DFT results

r2SCAN predicts that Zr4PdGa in I422 has a magnitude of the Pd quadrupole coupling constant of 42.6 MHz, a highest-frequency Pd NQR line of 12.8 MHz, a Vzz at the Ga nucleus of 6.24 ×10²¹ V/m², a η of the EFG at Ga of 0.00, a magnitude of the Ga quadrupole coupling constant of 25.8 MHz and a highest-frequency Ga NQR line of 12.9 MHz.

r2SCAN predicts that BaAu3P in Cmcm has a free-carrier plasma energy without interband screening of 3.26 eV, a smallest principal Drude plasma energy ħω_p of 3.11 eV, a position of the lowest plasmon resonance of 12.27 eV, a plasmonic figure of merit −ε′/ε″ at 633 nm of 0.02, a solar absorptance of an opaque sample of 47 % and a visible light transmittance of a 10 nm film of 35 %.

r2SCAN predicts that Mg7PdIn2 in C2/c has a plasma frequency of 4.51 eV, an RMS Fermi velocity of 6.93 ×10⁵ m/s, a λ × ρ0 of 18.2 ×10⁻¹⁶ Ω m², a minimum plasma frequency of 4.09 eV, an ωp,max of 5.24 eV and a ρλ product along the best axis of 14.5 ×10⁻¹⁶ Ω m².

r2SCAN+rVV10 with HSE06 band edges gives interstitial Se in MgCdSe2 in R3m (in the growth that favours it most) a defect formation enthalpy with the Fermi energy at midgap of 1.46 eV.